Simulation summary

We ran r2SCAN+rVV10 on Be3Al2Si6O18 beryl and found that its cohesive energy is 6.53 eV per atom.

We ran r2SCAN+rVV10 on a CuZn(110)/SnO2-ended cubic perovskite-structured BaSnO3(001) stack and found that its spacing is 2.00 Å.

When Zr2GaGe3 (space group Amm2) is calculated with r2SCAN, the field gradient Vzz (Ga) is -6.24 ×10²¹ V/m², the field gradient's asymmetry (Ga) is 0.00, the quadrupole coupling size (Ga) is 25.8 MHz and the highest NQR line (Ga) is 12.9 MHz.

We ran r2SCAN on Ba2BiH (space group P4/nmm) and found that its mean electron mass is 0.38 m_e.

When Ba2CrTiSe6 (space group P-3m1) is calculated with r2SCAN+rVV10, the resistivity times mean free path along worst axis is 50.6 ×10⁻¹⁶ Ω m².

When Lu2S2Te (space group Immm) is calculated with r2SCAN, the energy of formation is -2.1 eV/atom.

When 3R-AgRhO2 is calculated with r2SCAN, the nearest neighbours (Rh–O) is 2.04 Å and the nearest neighbours (Ag–O) is 2.10 Å.

When InV(PO4)2 (space group C2/m) (at 300 K) is calculated with r2SCAN+U, the lattice thermal conductivity within one 100 nm grain (a) is 5.0 W/(m K), the lattice thermal conductivity within one 100 nm grain (b) is 9.4 W/(m K) and the lattice thermal conductivity within one 100 nm grain (c) is 5.3 W/(m K).

When La2Ti3O9 (space group P-1) is calculated with r2SCAN, the mean electron mass is 2.70 m_e.

We ran r2SCAN+rVV10 on the Pm-3m Ti3AlN(100)/Cmcm BaZnOS(010) interface (remark: this method failed a lab check: work of separation) and found that its work of separation is 1.09 J/m².

When NdY2O4Cl (space group P4/mmm) is calculated with HSE06, the calculated band gap is 2.6 eV.

We ran r2SCAN on the 119Sn Mössbauer effect in Nb3Fe8Sn (space group P3m1) and found that its isomer shift against CaSnO3 or SnO2 (Sn) is 1.29 mm/s, its quadrupole splitting (Sn) is -0.07 mm/s, its field gradient Vzz (Sn) is 0.83 ×10²¹ V/m² and its field gradient's asymmetry (Sn) is 0.00.

We ran r2SCAN on Ca8ZnGa2 (space group C2/m) and found that its elastic constant (C46) is -0.2 GPa.

When Cd2AuGaTe4 (space group I-42m) is calculated with r2SCAN, the energy of formation is -0.4 eV/atom.

When a-Al0.57Si0.25Sc0.18Ox is calculated with r2SCAN (remark: a learned potential made the glass), the calculated gap with tail states is 4.547 eV.

When TmAu2 (space group I4/mmm) is calculated with MS2, the energy of formation is -0.9 eV/atom.

When CaSrNF (space group R3m) is calculated with MS0, the energy of formation is -1.9 eV/atom.

When WOF3 (space group Cmcm) is calculated with optPBE-vdW, the calculated band gap is 0.0 eV.

When TlAg2Np3S8 (space group R3m) is calculated with HSE06, the calculated band gap is 0.0 eV.

We ran r2SCAN+rVV10 on Cs5ThSe4 (space group C2/m) and found that its volume is 46 Å³/atom.

We ran r2SCAN on BaZnSn (space group P-6m2) and found that its mean Bader basin volume (Ba) is 30.5 Å³, its mean Bader basin volume (Zn) is 24.9 Å³ and its mean Bader basin volume (Sn) is 39.7 Å³.

We ran HSE06 on a substitutional La impurity at the Ca site complexed with a substitutional O impurity at the F site in α-calcium difluoride and found that its binding energy (positive if they attract) (La_Ca(+1) + O_F(0) → La_Ca–O_F(+1)) is 0.04 eV and its binding energy (positive if they attract) (La_Ca(+1) + O_F(-1) → La_Ca–O_F(0)) is 1.22 eV.

We ran LDA on PtNi3Ge2Si2 (space group Amm2) and found that its density of states within about 0.2 eV of the Fermi level is 0.302 states/eV per atom.

We ran r2SCAN on Ba6Zn6HfS14 (space group I4/mcm) and found that its volume is 25 Å³/atom.